With r2SCAN, we obtain for rhombohedral Cu2 In1 Ru1 Y4 (R3̄m, #166) a volume of 22.0 Å³ per atom.